Calculated properties

* AuCoS2 (space group P63/mmc): LDA volume of the conventional unit cell (8 atoms) 127.1 Å³, volume per atom 15.89 Å³
* NbCr₂Ta₃C₆ (space group Pmm2): PET-OMat-S (machine-learned potential) conventional cell volume 127.8 Å³, number of atoms in the cell 12
* RhCu7 (space group P2/m): GFN1-xTB (tight binding) (remark: doubtful: it relaxed to a cell whose proportions differ from the given one's by over 8%) conventional cell volume (8 atoms) 111.0 Å³
* Zn₃EuLiO₅ (space group R3m): r²SCAN volume of the unit cell (hexagonal axes) 375.9 Å³, number of formula units Z 3
* BeNaP (space group P-6m2): SCAN cell volume (Z = 1) 51.87 Å³
* NaCoC₂O₆ (space group R-3c): r²SCAN unit cell volume (hexagonal axes) 582.6 Å³, number of atoms in the cell 60
* Sc3RuCoAl4 (space group P-6): optPBE-vdW cell volume V (Z = 1) 154.0 Å³
* Al3BN2P2 (space group P-4m2): r²SCAN unit cell volume 102.8 Å³, number of formula units Z 1, volume per atom 12.85 Å³
* TiAl2 (space group P-3m1): r²SCAN conventional cell volume 49.29 Å³, number of atoms in the cell 3, volume per atom 16.43 Å³
* Sr2CrCoO6 (space group P4/mmm): PBEsol cell volume V (Z = 1) 108.3 Å³, volume per atom 10.83 Å³
* BeOsSi (space group I4mm): WC volume of the conventional unit cell (6 atoms) 67.85 Å³
* Zr5C3N2 (space group R-3m): r²SCAN cell volume V (hexagonal axes) 380.7 Å³, number of formula units Z 3